formula  symmetry  case  method  remark  result
Sr₂Ir₅B₄  Fmmm, No. 69  -  DFT-r2SCAN  -  shear modulus 108 GPa; E-modulus 273 GPa; lateral contraction ratio ν 0.26; ρ_calc 12.3 g/cc; modulus of hydrostatic compression 191 GPa; universal elastic anisotropy index 0.19
SrMgZn₂In  Imm2, No. 44  -  DFT-r2SCAN  -  N_4d(EF) of Sr in states/(eV·Sr atom) 0.65; N_3d(EF) of Zn in states/(eV·Zn atom) 0.007; N_5s(EF) of In in states/(eV·In atom) 0.037; N_5p(EF) of In in states/(eV·In atom) 0.82
CH6MnN10  P21/c  -  r2SCAN+rVV10  -  Pugh's ratio B/G 2.72; longitudinal wave velocity 3.99 km/s; speed of sound (transverse waves) 1.98 km/s; vm 2.22 km/s; Debye characteristic temperature 301 K; minimum lattice thermal conductivity 0.92 W/mK
Li₂Pb₂NpO₆  P3̄, No. 147  -  r2SCAN+rVV10  -  V/N 15.8 Å3/atom
RbBiO₃  Cmcm, No. 63  -  DFT-HSE06  -  computed Eg^dir 2.01 eV; ρ_calc 7.05 g/cc; decomposition energy (negative if stable) 61 meV/atom
Mg₃Pd₁₂Ag  P4/mmm, No. 123  neutral hydrogen interstitial (Hᵢ), 32-atom cell  r2SCAN+D3(BJ)-ATM  -  average DOS within approximately ±0.4 eV of the Fermi level 0.783 states/eV per atom
AgNiSe3  C2/m  -  DFT-HSE06  -  maximum absolute site-projected moment within Ni spheres 1.15 Bohr magnetons
CaV2O6  C2/m  -0.5% uniaxial strain along [010]  DFT-PBEsol  doubtful  directionally averaged hole effective mass (harmonic mean) 3.750 m_0
Al₂MoO₆  P4₂/mnm, No. 136  -  DFT-r2SCAN  -  ε∞ 5.24; ionic permittivity 19.9; refractive index 2.29; birefringence 0.140; reflectivity below the band gap 0.154; αe 12.1 Å³ per formula unit
ZrTiMo₂Mg₂C₂  P3m1, No. 156  1 + 1 superlattice  OFR2  -  average DOS within approximately ±0.4 eV of the Fermi level 0.696 states/eV per atom
TiWCoCu  Pmmm, No. 47  +2% uniaxial strain along [001]  DFT-HSE06  -  V/N 13.2 Å3/atom
La₁.₃Bi₀.₇Sn₂O₇  Fd3̄m, No. 227  configurationally random alloy  DFT-HSE06  The cell didn't keep the structure that is given, since the atoms of one kind of site moved 0.21 Å together, so its values are those of a distorted form  computed electronic band gap Eg with SOC included 4.20 eV
RbKSbF5  Cmcm  -  r2SCAN+rVV10  -  44 component of the elastic stiffness tensor in Voigt notation 11.3 GPa; 55 component of the elastic stiffness tensor in Voigt notation 28.1 GPa; 66 component of the elastic stiffness tensor in Voigt notation 12.6 GPa
AgCuZnSiTe₄  I4̄, No. 82  -  HSE06+SOC  -  intrinsic a-axis thermopower at 600 K -309 uV/K; intrinsic a-axis thermopower at 900 K -216 uV/K; intrinsic c-axis thermopower at 600 K -221 uV/K; intrinsic c-axis thermopower at 900 K -106 uV/K
C₄H₁₆B₅NO₁₁  P1, No. 1  +1.5% biaxial strain in the (001) plane, other dimensions held  HSE06+D3  -  computed band-gap energy 7.21 eV
RbNdW₂O₈  C2/c, No. 15  -  DFT-r2SCAN  -  ε∞ 4.01; ionic permittivity 7.69; refractive index 2.00; birefringence 0.044; reflectivity below the band gap 0.112; αe 20.2 Å³ per formula unit
La₂CrO₂Se₂  P1̄, No. 2  -  DFT-r2SCAN  -  maximum phonon wavenumber 529 cm^-1; maximum ωLO(Γ) 529 cm^-1; mean phonon frequency 207 cm^-1; first-moment Debye temperature 397 K; largest phonon DOS gap 44 cm^-1; ZPVE 38.5 meV/atom
PdNi8  I4/mmm  -  EAM (force field)  -  wavenumber of the lowest-lying optical phonon at the Brillouin zone centre (negative if imaginary) 147.3 cm^-1
Sr₂Mn₂P₂NH  Cmcm, No. 63  -  DFT-r2SCAN  -  largest site-resolved magnetic moment 3.82 Bohr magnetons; volume magnetization μ0M 0.00 T; min(E_non-FM) − EFM -408 meV per magnetic atom
Hf4FeCuP2  Pm  +2% uniaxial strain along [001]  DFT-PBEsol  -  average DOS within approximately ±0.2 eV of the Fermi level 0.622 states/eV per atom; E_strain 3.163 meV/atom; tension-positive uniaxial stress 3.564 GPa
NdSiBO5  P31  -  DFT-r2SCAN  -  nearest-neighbour B–O distance 1.44 Å; nearest-neighbour Si–O distance 1.60 Å; nearest-neighbour Nd–O distance 2.39 Å
monoclinic InNbO₄ (010) grown on cubic HfO₂ (110)  -  -  r2SCAN+rVV10  -  work of separation W_sep 1.81 J/m2; shortest interfacial contact distance 2.04 Å; interface dipole (ID) 0.55 eV
Li₈TiSnO₈  Amm2, No. 38  -  LDA+U  -  computed direct band gap 3.405 eV
Cd₂OSe  I4̄2d, No. 122  -  DFT-r2SCAN  -  ΔEf -0.93 eV atom⁻¹